At the PBEsol+DMFT level, trigonal Hf3NbSe7Te (P3m1) shows an electronic heat capacity coefficient γ of 8.71 mJ/(mol K²).